Formula & Symmetry & Functional & Remark & Pugh's ratio B/G & Longitudinal wave velocity [km s⁻¹] & Transverse sound velocity [km s⁻¹] & Average sound speed v_avg [km s⁻¹] & Debye temperature [K] & Amorphous limit of the lattice thermal conductivity [W/(m·K)] & expt. \\
\hline
Zr & P6₃/mmc & DFT (r2SCAN) & metallic, and in good metals electrons carry most of the heat & 3.22 & 4.44 & 2.08 & 2.34 & 243 & 0.58 & Zr (hcp, P63/mmc): longitudinal speed of sound = 4.692 km/s (polycrystal, 97.6% purity, textured), Debye temperature = 289 K; Zr (hexagonal, P63/mmc): transverse speed of sound = 2250 m/s (298 K) \\
copper palladium telluride Cu₂PdTe₆ & P3̄1m & r²SCAN+rVV10 & metallic, and in good metals electrons carry most of the heat & 2.80 & 3.70 & 1.82 & 2.04 & 212 & 0.50 & - \\
K₂NaCo(NO₂)₆ & Fm3̄ & r²SCAN+U & - & 1.72 & 4.51 & 2.58 & 2.87 & 373 & 1.0 & - \\
yttrium gallium silicide Y₂Ga₃Si₂ & C2/m & DFT (r2SCAN) & metallic, and in good metals electrons carry most of the heat & 1.41 & 5.39 & 3.25 & 3.60 & 400 & 0.92 & - \\
intermetallic CaLaMg₄Pt₂ & Amm2 & DFT (r2SCAN) & metallic, and in good metals electrons carry most of the heat & 2.11 & 3.98 & 2.14 & 2.39 & 250 & 0.57 & - \\
BiZrSi₂O₈ & I4̄m2 & DFT (r2SCAN) & metallic, and in good metals electrons carry most of the heat & 2.27 & 7.16 & 3.77 & 4.21 & 554 & 1.6 & - \\
Ti₃Rh₃Ge₂Si & P6̄2m & DFT (r2SCAN) & metallic, and in good metals electrons carry most of the heat & 2.43 & 6.22 & 3.21 & 3.59 & 436 & 1.2 & - \\
Sm2Cr2Fe15 & R-3m & DFT (r2SCAN) & metallic, and in good metals electrons carry most of the heat & 1.94 & 5.38 & 2.97 & 3.31 & 410 & 1.1 & - \\
ordered ZrGe₀.₇₅Si₀.₂₅ & Pm & DFT (r2SCAN) & metallic, and in good metals electrons carry most of the heat & 1.68 & 5.98 & 3.44 & 3.82 & 430 & 1.0 & - \\
Sr₃TaAs₃O & Pnma & r²SCAN+rVV10 & - & 2.08 & 3.97 & 2.15 & 2.40 & 236 & 0.50 & - \\
KBiS2 & R-3m & r²SCAN+rVV10 & - & 1.68 & 4.09 & 2.35 & 2.61 & 260 & 0.55 & - \\
lithium niobium oxide LiNb₃O₈ & C2/c & DFT (r2SCAN) & - & 1.81 & 6.09 & 3.44 & 3.82 & 504 & 1.4 & - \\